[DFT (r2SCAN)] Ba2MgIn4Sn3 [P-4m2]: Ba-5d N(EF) per eV per Ba atom = 0.33, In-5s N(EF) per eV per In atom = 0.11, In-5p N(EF) per eV per In atom = 0.31, Sn-5s N(EF) per eV per Sn atom = 0.091, Sn-5p N(EF) per eV per Sn atom = 0.21
[DFT (r2SCAN)] SrPdCuSbAs [P4/nmm]: Pd 4d electron count per atom (filled states) = 9.3, Pd 4d-band center vs. EF (occupied states) = -3.63 eV, Cu 3d electron count per atom (filled states) = 9.8, Cu 3d-band center vs. EF (occupied states) = -3.01 eV, Sb 5s electron count per atom (filled states) = 1.7, Sb 5s-band center vs. EF (occupied states) = -9.73 eV